{"compound": "TlCaCdBr5", "space_group": "C2/c, #15", "method": "r²SCAN+rVV10", "V/N [Å3/atom]": 34.3}
{"compound": "Rb2ZnGeSe4", "space_group": "I-42m", "system": "P substituting for Se, 1 in 16", "method": "DFT-HSE06", "theoretical largest eigenvalue gap in the neighborhood of the Fermi level [eV]": 1.223, "theoretical gap between the highest occupied and lowest unoccupied levels [eV]": 1.223, "total spin moment ms of the cell [μ_B]": 1, "highest spin moment of any atom [μ_B]": 0.449}